Within SevenNet-l3i5 (machine-learned potential), monoclinic Ge1 In4 O2 Si1 (C2) is found to have a conventional cell volume of 370.7 Å³ and a number of formula units Z of 2.
Within DFT-LDA, rhombohedral Re1 S1 Se1 (R3m) is found to have a conventional cell volume (hexagonal axes) of 158.4 Å³, a number of formula units Z of 3 and a volume per atom of 17.60 Å³.
trigonal B4 Ga2 V3 (P-3m1) was studied in DFT (PBE), where its conventional cell volume (9 atoms) equals 95.67 Å³.
Within r2SCAN+rVV10, rhombohedral Cs1 F6 Pb2 Tl1 (R3) is found to have a conventional cell volume (hexagonal axes, Z = 3) of 610.8 Å³ and a volume per atom of 20.36 Å³.
rhombohedral Cd3 Hg1 Se7 Zn3 (R3m) was studied in PET-OMAD-S (machine-learned potential), where its conventional cell volume (hexagonal axes, Z = 3) equals 1079 Å³.
Within DFT (PBEsol), cubic Ni1 Ti6 Zn1 (Pm-3) is found to have a conventional cell volume of 119.7 Å³ and a number of atoms in the cell of 8.
Within MACE-MPA-0 (machine-learned potential), tetragonal PbTiO3 (remark: doubtful: it relaxed to a cell whose proportions differ from the given one's by over 8%) is found to have a conventional cell volume (5 atoms) of 72.17 Å³.
Rh2CoAs (I4/mmm) was studied in DFT (PBEsol), where its conventional cell volume equals 103.4 Å³ and its number of formula units Z equals 2.
Within r2SCAN meta-GGA, tetragonal F4 S2 Sm2 Sr1 (P4/nmm) is found to have a conventional cell volume of 318.8 Å³ and a number of atoms in the cell of 18.
Within r2SCAN meta-GGA, Rb2LiCoCl6 (P-3m1) is found to have a conventional cell volume (10 atoms) of 247.2 Å³.
Within r2SCAN meta-GGA, monoclinic As4 Mn2 Ti1 (C2/m) is found to have a conventional cell volume of 259.8 Å³, a number of atoms in the cell of 14 and a volume per atom of 18.56 Å³.
Within r2SCAN meta-GGA, cubic La4 Rh3 (I-43d) is found to have a conventional cell volume of 724.9 Å³, a number of atoms in the cell of 28 and a volume per atom of 25.89 Å³.
Within PET-MAD-S 1.6 (machine-learned potential), orthorhombic Cd1 Mg1 S1 Se1 (Pmc21) is found to have a conventional cell volume of 205.2 Å³ and a number of atoms in the cell of 8.
baddeleyite-type TiO2 (P21/c) was studied in DFT (PBEsol), where its conventional cell volume (12 atoms) equals 115.0 Å³.
Within SevenNet-l3i5 (machine-learned potential), tetragonal Ga2 N5 Sc2 Y1 (I-4m2) is found to have a conventional cell volume of 283.6 Å³ and a number of atoms in the cell of 20.
Within r2SCAN meta-GGA, hexagonal Al1 Cu1 Sc1 (P-62m) is found to have a conventional cell volume of 148.8 Å³ and a number of atoms in the cell of 9.
Within PET-OMAD-S (machine-learned potential), B2PAs (I-42d) is found to have a conventional cell volume (16 atoms) of 200.7 Å³ and a volume per atom of 12.54 Å³.
Within HSEsol, orthorhombic Al1 Co1 Ru1 Ta1 (Pmmm) is found to have a conventional cell volume (4 atoms) of 54.84 Å³.
hexagonal Al3 Hf2 Os1 (P63/mmc) was studied in MS0, where its conventional cell volume equals 198.1 Å³, its number of formula units Z equals 2 and its volume per atom equals 16.50 Å³.
Within DFT (PBEsol), Ga2B5N6P (R3m) is found to have a conventional cell volume (hexagonal axes, Z = 3) of 343.6 Å³.
tetragonal Be2 In1 Li1 Te4 (I-42m) was studied in r2SCAN+rVV10, where its conventional cell volume equals 430.2 Å³ and its number of formula units Z equals 2.
Within DFT (PBEsol), tetragonal C2 Co1 Fe1 Lu2 (P42/mcm) is found to have a conventional cell volume of 165.8 Å³ and a number of formula units Z of 2.
triclinic Cu(NO3)2·6H2O (P-1) was studied in r2SCAN+rVV10, where its conventional cell volume equals 443.3 Å³ and its number of atoms in the cell equals 54.
orthorhombic Ge4 Hf1 Nb1 (F222) was studied in r2SCAN meta-GGA, where its conventional cell volume (24 atoms) equals 405.1 Å³ and its volume per atom equals 16.88 Å³.
Within B3LYP, LaAl (Cmcm) is found to have a conventional cell volume (Z = 8) of 443.4 Å³.
hexagonal Cs1 I3 Ni1 (P63/mmc) was studied in DFT (PBEsol), where its conventional cell volume (Z = 2) equals 337.2 Å³.
KMgSbBr6 (P312) was studied in r2SCAN meta-GGA, where its conventional cell volume (9 atoms) equals 313.6 Å³.
triclinic Au9 N1 O11 Si2 (P1) was studied in r2SCAN meta-GGA, where its conventional cell volume equals 348.0 Å³, its number of formula units Z equals 1 and its volume per atom equals 15.13 Å³.
Within r2SCAN meta-GGA, tetragonal Bi15 In1 O64 V16 (I-4m2) is found to have a conventional cell volume of 2723 Å³ and a number of formula units Z of 2.
monoclinic Al1 Li1 Nb1 O6 Sc1 (Pm) was studied in vdW-DF-cx, where its conventional cell volume (Z = 1) equals 123.5 Å³.
orthorhombic Mn1 P1 (Pnma) was studied in PET-OMat-S (machine-learned potential) (remark: doubtful: it relaxed to a cell whose proportions differ from the given one's by over 8%), where its conventional cell volume equals 96.63 Å³, its number of atoms in the cell equals 8 and its volume per atom equals 12.08 Å³.
Within HSE06 hybrid DFT, orthorhombic Ir1 La1 Sc2 Te6 (Cmc21) is found to have a conventional cell volume (40 atoms) of 1310 Å³.